a (100)-oriented monoclinic K2Zn2Si8O19 surface [C2, monoclinic] (O-terminated, with ZnSiO beneath) was studied in r2SCAN, where its calculated surface electronic gap equals 3.71 eV.
Within r2SCAN+rVV10 with dielectric-dependent hybrid r2SCAN band edges, F-43m cadmium sulfide (100) on an I-42d cadmium tin arsenide (100) substrate, coincidence cell 3 (remark: not checked against measurements) is found to have a ΔE_v (film relative to the substrate) of -1.91 eV and a ΔE_c (film relative to the substrate) of 0.51 eV.